Calculated properties

Compound, Space group, Theory, Enthalpy of formation [eV atom⁻¹]
ordered P2SeS4, "I41/amd, no. 141", r2SCAN, -0.18